Calculations on monoclinic cesium nickel vanadium selenide Cs2NiVSe4 (C2/c) with r2SCAN+rVV10 yield a unit cell volume of 978.6 Å³ and a number of formula units Z of 4. Calculations on double perovskite Ba2LuBiO6 with vdW-DF2 yield a volume of the conventional unit cell (Z = 4) of 675.5 Å³.